DFT results

According to r2SCAN+SOC, a neutral vacant Sn site (next to 3 S and 3 Se) in a sheet of PtSn2S4Se2 (27-atom cell, from the pure elements) (remark: doubtful: it includes the strain energy of another functional's geometry) has an energy of formation of 3.40 eV. According to r²SCAN, BaCa(BO3)F (Cm) (remark: signs depend on the cell's orientation) has a lattice contribution to the linear electro-optic coefficient r23 of 2.14 pm/V, a lattice contribution to the linear electro-optic coefficient r13 of -0.93 pm/V, a lattice contribution to the linear electro-optic coefficient r51 of -0.72 pm/V, a lattice contribution to the linear electro-optic coefficient r33 of 0.67 pm/V, a lattice contribution to the linear electro-optic coefficient r31 of 0.51 pm/V and a lattice contribution to the linear electro-optic coefficient r62 of 0.50 pm/V. According to r²SCAN, BeAg2SiSe4 (No. 82) has an ab-plane hole mass of 0.96 m0 and a m_h* along c of 1.4 m0. According to LDA, Rb3Br2Cl (No. 63) has a direction-averaged hole mass m_h (harmonic mean) of 1.599 m0. At the r²SCAN level, SrMnN2 (Cmce) shows a maximum spin moment within an atomic sphere of 1.90 μB and an energy by which the best altermagnetic configuration is favored over the best non-altermagnetic one of -181 meV per magnetic atom. According to r²SCAN, EuZn2Ge2 (P4/nmm) has a fractional change in magnetic moment per fractional change in volume of 0.02 and a bulk modulus of 70.2 GPa. According to r2SCAN with HSE06 band edges, N at the S position in Al5As3S3 (No. 25) (site 2h at 0.5 0.34 0.27, in the growth that favours it most) (remark: further charges may be stable) has an energy of defect formation with the Fermi level at the gap centre of 1.67 eV. At the r²SCAN level, Bi4Pd15Y (No. 123) shows a mean atoms-in-molecules (AIM) basin volume for Y of 13.2 Å^3, a mean atoms-in-molecules (AIM) basin volume for Pd of 17.1 Å^3 and a mean atoms-in-molecules (AIM) basin volume for Bi of 18.9 Å^3. At the r²SCAN level, GaIn5NP4As (No. 146) shows a m_e* of 0.05 m0. According to r²SCAN, Au6TiSc (No. 25) has a magnetization of 0.049 T and a spin polarisation at the Fermi level of -13 %. At the r2SCAN+SOC level, skutterudite Rh2Ge3S3 shows a r2SCAN-calculated gap including spin-orbit effects of 0.76 eV. According to r²SCAN, Sn2Ag3La (No. 12) has a reflectance at a wavelength of 450 nm of 54 %, a reflectance at a wavelength of 550 nm of 55 %, a reflectance at a wavelength of 633 nm of 56 % and a reflectance at a wavelength of 650 nm of 56 %. At the r2SCAN+rVV10 level, SmK3As2S8(11-1) (No. 15) (outermost layer K, subsurface half a plane of K and 3 S, from the bulk band edges) (remark: 4f levels left out) shows an E_vac − E_VBM of 4.47 eV. According to r²SCAN, NiLa2B10 (No. 55) has a La 5d partial density of states at the Fermi level per eV per La atom of 0.29, a La 4f partial density of states at the Fermi level per eV per La atom of 0.077, a Ni 3d partial density of states at the Fermi level per eV per Ni atom of 0.46 and a B 2p partial density of states at the Fermi level per eV per B atom of 0.096. At the r²SCAN level, MoN2 (No. 187) shows a position of the strongest infrared absorption band of 761 cm⁻¹, an integrated IR intensity (strongest peak) of 21.1 km/mol, a total infrared absorption intensity of 21.7 km/mol and a wavenumber of the highest-lying longitudinal polar phonon of 763 cm⁻¹. According to r²SCAN, LaP2 (No. 9) (remark: signs depend on the cell's orientation) has an e31 component of the piezoelectric stress tensor of -0.08 C m⁻², an e32 component of the piezoelectric stress tensor of 0.11 C m⁻², an e33 component of the piezoelectric stress tensor of -0.08 C m⁻² and an e35 component of the piezoelectric stress tensor of -0.09 C m⁻². At the HSE level, LiAg3Np2S6 (C2/m) shows a calculated smallest direct gap of 1.57 eV. According to r²SCAN, GaTi3C (No. 221) has a mass density of 5.25 g/cm^3, an energy relative to the most stable decomposition products of 54 meV per atom, a cohesive energy E_c of 5.61 eV/atom and a N(E_F) of 0.56 per eV per atom. According to r²SCAN, Sc2Rh5ZnB2 (P4/mbm) (remark: metallic, and in good metals electrons carry most of the heat) has an electron thermal conductivity k_e at 300 K (WF law) of 20 W/m-K, a K/G of 2.27, a longitudinal wave speed c_L of 6.09 km s⁻¹, a transverse elastic wave velocity v_t of 3.21 km s⁻¹, an average acoustic velocity of 3.58 km s⁻¹, a Debye temperature θ_D of 453 K and a minimum phonon thermal conductivity of 1.3 W/m-K. According to r²SCAN, SnScCuSe2S (No. 63) has a mass density of 5.53 g/cm^3. According to optB88-vdW, Hg2Cd2STe3 (Pmmm) has a N(E) within ~0.2 eV of E_F of 0.385 states/eV per atom. According to r²SCAN, Ga6AgCu6 (No. 71) has a calculated energy band gap of 0.00 eV. At the r2SCAN+rVV10 level, Cu2Rb3Cl7 (No. 68) shows a Cl rms displacement from equilibrium along a, ⟨u_a²⟩^(1/2), at 298 K of 0.150 Å, a b-axis RMS displacement of Cl at 298 K of 0.139 Å and an rms thermal displacement of Cl atoms parallel to c at 298 K of 0.150 Å. At the r²SCAN level, Sr7W4O19 (C2/m) shows a 5d-projected electron count per W site in the occupied bands of 3.1, an occupied W 5d band centre relative to the VBM of -4.20 eV, a 2p-projected electron count per O site in the occupied bands of 5.0 and an occupied O 2p band centre relative to the VBM of -2.18 eV.